Computed values

| crystal | space group | system | theory | remark | result | measured |
|---|---|---|---|---|---|---|
| Ca3ZnAl | Cmcm | - | r2SCAN, from the optical spectrum | - | ω_p,intra 3.81 eV | - |
| Ti7As2S2 | Imm2 | - | DFT-r2SCAN | - | DOS at the Fermi level 0.54 per eV per atom | - |
| ordered Sn0.5Ge0.25Si0.25 | P21/m, #11 | (001) face, 7.0 Å slab, dangling bonds saturated with H | PBEsol+D3(BJ) | - | conduction band minimum below the vacuum level 3.79 eV | - |
| Ba3Sr3As4P2 | P-62m, #189 | - | r2SCAN+rVV10 | - | highest lattice vibrational frequency 364 cm⁻¹; mean phonon frequency 129 cm⁻¹; Debye temperature from the first moment of the phonon density of states 247 K; largest gap in the phonon spectrum 117 cm⁻¹; vibrational zero-point energy 24.0 meV atom⁻¹; specific heat at constant volume at 298 K 0.278 J/(g K) | - |
| YAgMo2O8 | C2/m, #12 | hole-type charge carriers | HSE06 with spin–orbit coupling | - | thermopower S with 1e+18 carriers/cm³ at 900 K 763 uV/K; thermopower S with 1e+19 carriers/cm³ at 900 K 564 uV/K; thermopower S with 1e+20 carriers/cm³ at 900 K 366 uV/K; thermopower S with 1e+21 carriers/cm³ at 900 K 166 uV/K | - |
| FePtSb6 | C2/m, #12 | - | r2SCAN with spin–orbit coupling | - | spin-splitting energy ΔE (VB) 0.00 meV; valence-band linear Rashba/Dresselhaus spin-splitting coefficient 0.00 eV Å; spin-orbit-induced spin splitting in the conduction band 0.00 meV; spin-splitting parameter α of the conduction band 0.00 eV Å | - |
| ordered Ge0.5Si0.5O2 | P2221, #17 | - | DFT-PBEsol | - | Debye temperature from elastic constants 361.5 K | - |
| a-Se36Si35Ge29 | - | - | r2SCAN+rVV10 | a learned potential made the glass; this method failed its lab check; its conductivities tend to be low | κ at room temperature in the Allen-Feldman model 0.243 W/(m·K); thermal diffusivity α at room temperature 0.163 mm²/s | - |
| sapphire (Al2O3) | - | defect pair of Al-site La and an O vacancy | DFT-HSE06 | - | (2+/1+) charge transition level above the VBM 4.21 eV; (2+/1+) charge transition level below the CBM 3.90 eV; (1+/0) charge transition level above the VBM 4.69 eV; (1+/0) charge transition level below the CBM 3.42 eV; (0/1-) charge transition level above the VBM 6.98 eV; (0/1-) charge transition level below the CBM 1.13 eV | - |
| Sc5Pt3 | P63/mcm, #193 | - | DFT-r2SCAN | - | cell volume per atom 19.4 Å^3/atom | - |
| NbSn2Se3S3 | R3, #146 | - | DFT (LDA) | - | DOS near E_F (about ±0.2 eV) 0.238 states/eV per atom | - |
| Li2BaSiO4 | I-42m, #121 | under biaxial strain of +2% in the (100) plane | DFT-r2SCAN | - | c-axis length 7.169 Å; crystallographic density D_x 4.012 g/cm³; average nearest-neighbor distance 1.875 Å; d_min(Li–first shell) 2.062 Å; maximum distance from Li to its first-shell neighbors 2.164 Å; lattice strain perpendicular to the (100) planes -1.784 % | - |
| BeGeAsP | I212121 | - | DFT-r2SCAN | signs depend on the cell's orientation | ionic contribution to the electro-optic coefficient r63 -0.22 pm/V; ionic contribution to the electro-optic coefficient r41 -0.31 pm/V; ionic contribution to the electro-optic coefficient r52 -0.39 pm/V | - |
| Ag2HgSnTe2Se2 | C2 | - | r2SCAN+rVV10 | - | B/G ratio 3.02; speed of sound (longitudinal) 2.84 km s⁻¹; transverse speed of sound 1.36 km s⁻¹; Debye-averaged speed of sound 1.53 km s⁻¹; Debye characteristic temperature 146 K; minimum lattice thermal conductivity κ_min 0.32 W/(m·K) | - |
| Zn2SeTe | I-42d | - | r2SCANh | - | calculated E_g^dir 2.309 eV | ZnSe0.5Te0.5 (alloy, F-43m): band gap 2.12 eV |
| TiCu2Al deposited on Ge(001) | - | - | r2SCAN with HSE06 band edges | this method failed its lab check | Φ_Bn 0.32 eV; Φ_Bp 0.33 eV | - |